- Fe2Co3Sn in C2/m: PBEsol+DMFT at 600 K with a fixed double counting magnetic ions' share of the states at the poorer edge of the gap by DMFT, taken as 0 if there is no gap or a wide band sets it 0.00 %, mean lasting moment of the Fe atoms by DMFT 2.13 μB
- Ba8PdAu2P in P2/m, no. 10: r²SCAN electrons per atom (filled shells, Ba 5p) 6.0, band centre from the Fermi level (filled shells, Ba 5p) -14.47 eV, electrons per atom (filled shells, Pd 4d) 9.7, band centre from the Fermi level (filled shells, Pd 4d) -2.93 eV, electrons per atom (filled shells, Au 5d) 9.9, band centre from the Fermi level (filled shells, Au 5d) -4.79 eV
- C9H13ClN2O2 in P-1: r2SCAN+rVV10 mean electron mass 9.40 electron masses
- potassium neodymium tungstate in C2/m, no. 12, at a temperature of 300 K: r²SCAN frequency below which heat is carried (50%) 48 cm-1, frequency below which heat is carried (90%) 148 cm-1
- PuCl4F in I4/m, no. 87: r2SCAN+rVV10 distance to the next valence band of its spin 0.02 eV
- Bi8Ti4O21 in C2, no. 5: r²SCAN computed least direct gap with spin-orbit coupling 1.91 eV
- C22H30N4O6 in P-1, no. 2: r2SCAN+rVV10 hole mass (along a) 0.63 m_e
- cation-ordered orthorhombic zinc titanium nitride: r²SCAN bulk modulus 171 GPa
- Co3O2F4 in P21, no. 4: r2SCAN+U shifted to the HSE06 gap refractive index at long wavelengths 2.12, electronic permittivity 4.49
- BaAgSn in Imm2, no. 44: r²SCAN volume 30 Å³ per atom
- BiMnO(AsO4) in P-1, (001) surface, ending in half a plane of O over Mn: r2SCAN+U computed gap at face 2.62 eV
- CsBaP3 in C2/m, no. 12: r2SCAN+rVV10 energy above hull 33 meV/atom, cohesive energy 3.57 eV/atom, density 3.80 g/cm³
- Sm3AuO6 in P-1, holes: HSE Seebeck coefficient at 900 K (doping 1e+18 per cm³) 811 μV/K, Seebeck coefficient at 900 K (doping 1e+19 per cm³) 613 μV/K, Seebeck coefficient at 900 K (doping 1e+20 per cm³) 415 μV/K, Seebeck coefficient at 900 K (doping 1e+21 per cm³) 224 μV/K
- Rh3NiZn4 in P4/mmm, no. 123, Ga substitutional on Zn (14-fold site), dopant: Ga, 12.5%: r²SCAN density of states within about 0.4 eV of the Fermi level 0.503 states/eV per atom
- MgZrIrAl in F-43m, no. 216: r²SCAN lowest optical phonon at the zone centre (negative if imaginary) 150.8 cm⁻¹, mean lattice thermal conductivity at 300 K 7.145 W/(m K), mean lattice thermal conductivity at 300 K with a single isotope of each element 7.243 W/(m K)
- P63/m Nb3S4(10-10)/F-43m CuI(110): r2SCAN+rVV10 with HSE06 band edges (remark: this method failed a lab check: a barrier's change between two metals on one substrate) electron barrier 1.19 eV, hole barrier 1.36 eV
- Y–AlN(000-1) interface: r2SCAN with HSE06 band edges (remark: this method failed its lab check) electron barrier 2.14 eV, hole barrier 3.46 eV
- VPd12Bi3 in P4/mmm, no. 123: r²SCAN plasma frequency 2.69 eV, rms Fermi velocity 2.99 ×10⁵ m/s, resistivity times mean free path 23.1 ×10⁻¹⁶ Ω m², lowest plasma frequency 2.17 eV, highest plasma frequency 2.91 eV, resistivity times mean free path along best axis 20.3 ×10⁻¹⁶ Ω m²
- Lu3PO3 in C2/m, no. 12: r²SCAN volume 16 Å³ per atom
- ZrBi2 in Pnnm: r2SCAN+rVV10 volume 27 Å³ per atom
- CeTh3Bi4 in Cmmm, no. 65: r2SCAN+rVV10 plasma frequency 3.60 eV, rms Fermi velocity 4.93 ×10⁵ m/s, resistivity times mean free path 19.7 ×10⁻¹⁶ Ω m², lowest plasma frequency 3.56 eV, highest plasma frequency 3.64 eV, resistivity times mean free path along best axis 19.4 ×10⁻¹⁶ Ω m²
- Ba3Lu2O6 in I4/mmm, no. 139, (0 0 1) surface plane, outermost layer O, subsurface Ba: r²SCAN surface energy 0.7 J/m²
- La3Al2TiO9 in C2/m: r2SCAN+U hole mass (at 12° from [10−1]) 6.0 m_e, hole mass (at 23° from the normal to the ab plane) 13 m_e, hole mass (along b) 21 m_e
- Fm-3m KI(110) on P4/nmm BaHfN2(001): r2SCAN+rVV10 with HSE06 band edges valence offset (film less substrate) -3.08 eV, conduction offset (film less substrate) -0.51 eV
- Ga4SbP3 in P63mc, no. 186: PET-OMat-S (machine-learned potential) elastic constant C44 34.63 GPa, Poisson's ratio (Hill average) 0.234, Vickers hardness (empirical estimate) 6.217 GPa, longitudinal speed of sound in a polycrystal 5.151 km/s, transverse speed of sound in a polycrystal 3.036 km/s, elastic Debye temperature 352.5 K
- Fm-3m NaCl(100)/F-43m InSb(110) heterojunction: r2SCAN+rVV10 with HSE06 band edges valence offset (film less substrate) -3.00 eV, conduction offset (film less substrate) 3.59 eV
- SrPt2Al in R-3m, no. 166: r²SCAN energy of formation -1.0 eV per atom
- Ca6NiSb2 in P-62m: GGA-PBEsol density of states within about 0.2 eV of the Fermi level 0.684 states/eV per atom, shear modulus (Hill average) 22.17 GPa, Young's modulus (Hill average) 55.81 GPa, elastic constant C11 68.82 GPa, elastic constant C12 25.46 GPa, elastic constant C13 23.78 GPa
- CaZrGeO5 in C2/c: r²SCAN electron density of states mass 0.55 m_e, effective density of conduction states at 300 K 1e+19 per cm³, distance to the next conduction band 0.52 eV, hole mass 1.4 m_e, hole density of states mass 5.6 m_e, effective density of valence states at 300 K 3.3e+20 per cm³
- TlSbTeSe in R3m, no. 160: HSE computed least direct gap 0.30 eV, computed band gap with spin-orbit coupling 0.09 eV, computed least direct gap with spin-orbit coupling 0.09 eV
- Ca6Ga2Sn in Immm, no. 71: r²SCAN energy above hull 44 meV/atom, cohesive energy 2.86 eV/atom, density 2.97 g/cm³, formation energy with spin-orbit coupling -0.482 eV/atom
- EuCoOS in P63mc: HSE computed least direct gap 0.68 eV